{"compound": "orthorhombic CsMgScF₆", "space_group": "#74", "method": "r2SCAN", "elastic constant C11 [GPa]": 101, "elastic constant C12 [GPa]": 26.9, "elastic constant C13 [GPa]": 33.8, "elastic constant C22 [GPa]": 96.0, "elastic constant C23 [GPa]": 25.5, "elastic constant C33 [GPa]": 85.2}
{"compound": "Ba3Bi2Se6", "space_group": "C2/m", "method": "r2SCAN+rVV10", "calculated bandgap [eV]": 0.9}
{"compound": "tetragonal ZrMnRu₂", "space_group": "#123", "method": "r2SCAN with spin–orbit coupling", "local orbital moment on Zr for spin quantisation along the c axis [μ_B]": -0.003, "μ_orb of Zr (spins ∥ a) [μ_B]": -0.002}
{"compound": "tetragonal Pb₄SnS₅", "space_group": "#139", "method": "r2SCAN+rVV10", "formation energy relative to the convex hull [meV atom⁻¹]": 22, "atomisation energy per atom [eV atom⁻¹]": 3.75, "density [g/cc]": 7.12, "heat of formation with spin-orbit effects included [eV atom⁻¹]": -0.523}
{"compound": "cubic ScAuIn", "space_group": "#216", "method": "LDA", "C44 [GPa]": 20.51, "VRH Poisson's ratio": 0.403, "longitudinal wave speed cL in a polycrystal [km/s]": 3.855, "transverse sound velocity vt of the polycrystalline aggregate [km/s]": 1.552, "Debye temperature (elastic) [K]": 187.6}
{"compound": "tetragonal Ba₄Hf₃S₁₀", "space_group": "#139", "method": "r2SCAN+rVV10 and r2SCAN", "centre of the most intense infrared absorption band [cm-1]": 86, "integrated molar absorption coefficient of the strongest IR band [km/mol]": 4192, "IR intensity summed over all modes [km/mol]": 14899, "highest polar LO phonon frequency [cm-1]": 421}
{"compound": "I-42d CuAlTe2(110) on I-42d CuInSe2(110)", "method": "r2SCAN+rVV10 with HSE06 band edges", "remark": "this method missed its lab check", "Ec(CuAlTe₂) - Ec(CuInSe₂) [eV]": 1.62}
{"compound": "LuHCl", "system": "F substituting for H in a sheet, 1 in 8", "method": "SG4", "remark": "doubtful", "workfunction [eV]": 3.3}
{"compound": "tetragonal Ta₂CrB₂", "space_group": "#127", "method": "r2SCAN", "formation energy per atom [eV atom⁻¹]": -0.7}
{"compound": "tetragonal Cu₃FeS₄", "space_group": "#121", "method": "HSE06", "calculated band gap in one spin channel [eV]": 1.72}
{"compound": "rhombohedral YNbN₂", "space_group": "#166", "method": "r2SCAN", "basal-plane ρλ [10⁻¹⁶ Ω m²]": 9.088, "product of resistivity and electron mean free path along the c direction [10⁻¹⁶ Ω m²]": 18.30}
{"compound": "LuAlSi", "space_group": "Cmcm", "method": "r2SCAN", "perceptual lightness L*": 78, "a*": 2, "b*": -1, "metric chroma C*ab": 2}
{"compound": "tetragonal YHf₄Co₅", "space_group": "#123", "system": "(101) surface, 9.2-Å-thick slab", "method": "r2SCAN", "workfunction [eV]": 3.7}
{"compound": "trigonal Cr₂UO₆", "space_group": "#162", "system": "temperature: 300, grain: 20", "method": "r2SCAN", "four-phonon scattering rate of heat-carrying phonons normalized to their total rate at 300 K (Boltzmann equation, r2SCAN functional) [%]": 2.0, "phonon MFP at 50% of cumulative κL at 300 K from the Boltzmann transport equation with r2SCAN [nm]": 94.4}
{"compound": "tetragonal Ca₄BiPO", "space_group": "#107", "method": "r2SCAN", "√⟨u²⟩ per Cartesian component for Ca at 298 K [Å]": 0.111, "√⟨u²⟩ per Cartesian component for Bi at 298 K [Å]": 0.090, "√⟨u²⟩ per Cartesian component for P at 298 K [Å]": 0.098, "√⟨u²⟩ per Cartesian component for O at 298 K [Å]": 0.088}
{"compound": "Ca3Al2Si3O12", "space_group": "Ia-3d", "system": "Mn on Al's site", "method": "r2SCAN with HSE06 band edges", "(0/+) defect level above the top of the valence band [eV]": 2.82, "(0/+) defect level below the bottom of the conduction band [eV]": 4.25, "(-/0) defect level above the top of the valence band [eV]": 3.99, "(-/0) defect level below the bottom of the conduction band [eV]": 3.08}